stannite Cu2CdSiTe4 by r2SCAN+rVV10 -> thermal pressure slope ∂Pth/∂T along a at 300 K 1.5 MPa/K, ∂Pb/∂T at constant strain at 300 K 1.5 MPa/K, compressive thermal stress along c per unit temperature rise in a fixed cell at 300 K 1.4 MPa/K
La2PdScO6 in C2/m by r²SCAN -> distance to the convex hull 66 meV atom⁻¹, cohesive energy 6.25 eV per atom, theoretical density 6.57 g/cm³
CoPd5Pb2Bi2Se4 in P1, double counting: fixed, bands: pbesol, kelvin: 600 by PBEsol+DMFT at 600 K with a fixed double counting -> smaller of the magnetic-ion shares of the valence and conduction band edge states in DMFT, taken as 0 when no gap exists or a wide band sets it 0.00 %
Cs3MnO3 in P-1, temperature: 300 K by r2SCAN+U -> a-axis phonon thermal conductivity κph 0.90 W/m-K, b-axis lattice thermal conductivity 0.77 W/m-K, LTC along the c-axis 0.81 W/m-K
In3Al4P6As in R3m by GGA-PBEsol -> ΔHf -0.38 eV per atom
Nb2CS MAX phase in P63/mmc by r²SCAN -> theoretical density 6.91 g/cm³, E_compound − E_competing phases 18 meV atom⁻¹, cohesive energy 6.80 eV per atom, DOS(EF) 0.44 per eV per atom
NbCo3 in I4/mmm, under 6 GPa by PBEsol+SOC -> net magnetization 0.43 μ_B/atom [observed: NbCo3 (C15, Fd-3m) at ambient pressure: saturation moment per atom = 0.128 μB]
MgRhAl4 in Pmma by r²SCAN -> mean Mg Bader volume 7.1 Å³, mean Rh Bader volume 37.9 Å³, mean Al Bader volume 14.4 Å³
melt-quenched amorphous GeAsTeSe (atomic ratio Ge:As:Te:Se = 9:16:29:46) by r2SCAN+rVV10 (remark: a learned potential made the glass) -> density (d) 4.793 g/cm³, elastic modulus 16.922 GPa, average coordination number 2.377, avg. bond length 2.510 Å, per-atom formation energy -0.028 eV per atom
BaZnGa2Al in I-4m2 by LDA -> ΔHf -0.40 eV per atom
SrCdAs2 in Pnma, elements: metals by r2SCAN+rVV10 -> minimum site-exchange energy of two unlike atoms 1.97 eV
Hg2Cd2ZnTe5 in I-4m2, neutral Te vacancy, site 2c at 0 0.5 0.25, Te-rich by r2SCAN+rVV10 (remark: ends as Hg on Te's site beside a vacancy of Hg) -> ΔEf without atomic relaxation 2.71 eV, change in total magnetic moment 0.0 Bohr magnetons
Ni3Pd3Se8 in R-3m by r2SCAN+SOC -> orbital moment per Pd atom (M ∥ c) 0.004 Bohr magnetons, orbital contribution to the Pd magnetic moment with spins oriented along the a axis 0.005 Bohr magnetons
In2AlSb3 in Pmmn by GGA-PBEsol -> mean density of states in a window of roughly ±0.4 eV centred on EF 0.365 states/eV per atom
NiSeCl in Pmmn by r2SCAN+rVV10 (remark: metallic, and in good metals electrons carry most of the heat) -> bulk/shear modulus ratio 1.47, longitudinal wave speed cL 3.76 km s⁻¹, vt 2.25 km s⁻¹, average sound velocity 2.49 km s⁻¹, Debye temperature 277 K, κ_min 0.64 W/m-K
BaSr2AlO in P4/mmm, same cell size and shape as BaSr2InO by HSE -> mean density of states in a window of roughly ±0.2 eV centred on EF 0.754 states/eV per atom
CuRhO2(10-14) (R-3m)/SiGe(110) (F-43m) interface by r2SCAN+rVV10 -> closest atomic contact across the interface 1.62 Å
BaMn2Bi2 in I4/mmm by r2SCAN+rVV10 -> Ba 5p orbital occupancy per atom 6.0, mean energy of the filled barium 5p states measured from the valence band edge -14.36 eV, Mn 3d orbital occupancy per atom 5.5, mean energy of the filled manganese 3d states measured from the valence band edge -3.53 eV, Bi 6s orbital occupancy per atom 1.8, mean energy of the filled bismuth 6s states measured from the valence band edge -10.96 eV
Ge13Se3 in Pmma, (001) surface by r²SCAN -> surface IP 4.58 eV
Ga2Se5 in C2/m, holes by HSE06+SOC -> thermoelectric power (TEP) at 300 K with doping of 1e+18 per cubic centimetre 535 uV/K, thermoelectric power (TEP) at 300 K with doping of 1e+19 per cubic centimetre 339 uV/K, thermoelectric power (TEP) at 300 K with doping of 1e+20 per cubic centimetre 160 uV/K, thermoelectric power (TEP) at 300 K with doping of 1e+21 per cubic centimetre 53 uV/K
HfVBr6 in P-31m by r2SCAN+U -> largest local moment 2.51 Bohr magnetons, volume magnetization μ0M 0.00 T, energetic preference for ferromagnetism over the lowest-lying alternative ordering -16 meV per magnetic atom
KLaP2Se6 in P21/c by HSE -> calculated band gap 2.99 eV
Ba2SrGe6 in Immm by r²SCAN -> CIELAB lightness L* 66, a* (CIELAB colour) 3, CIELAB b* (+ yellow, − blue) -5, CIELAB chroma 5
RbPd(SO4)2 in P-1 by r²SCAN -> magnetic ordering temperature in the mean-field approximation 61 K, paramagnetic Curie–Weiss temperature 60 K
VMoO5 in Cm by r2SCAN+U -> electron effective mass 2.60 m_0
AgTeSe in P1 by HSE -> calculated minimum direct band gap 0.88 eV, calculated fundamental gap including spin–orbit effects 0.75 eV, calculated minimum direct band gap with spin-orbit coupling 0.85 eV
SrCrReO6 in P312 by r2SCAN+U -> net magnetization 0.00 μ_B/atom
melt-quenched amorphous SiN1.174 (ρ = 2.365 g/cm³) by r2SCAN+rVV10 (remark: a learned potential made the glass) -> elastic modulus 160.520 GPa, avg. bond length 1.790 Å, per-atom formation energy -0.867 eV per atom, pressure P -7.903 GPa
MnB4O7 in Cmcm by r2SCAN+U -> logarithmic volume derivative of the magnetic moment 0.03, bulk modulus of elasticity 221 GPa
GaPoBr in P21/c, Br self-interstitial, at the defect's most favorable μ limit by r2SCAN+rVV10 with HSE06 band edges -> energy of defect formation with the Fermi level at the gap centre 1.56 eV
ScPd4 in Imma by r²SCAN -> volume 15.8 A^3/atom
BaScHO2 in P3221 by r²SCAN -> electron effective mass mn* (density of states) 3.7 m_0, effective DOS Nc (T = 300 K) 1.8e+20 cm⁻³, energy separation between the two lowest conduction bands 0.02 eV, hole effective mass 1.8 m_0, valence band DOS mass 2.4 m_0, effective density of states at the valence band edge at 300 K 9.6e+19 cm⁻³